{"formula": "TlBi2O4I", "sg": "P4/mmm, #123", "xc": "optB86b-vdW", "net moment [μB per atom]": 0.00}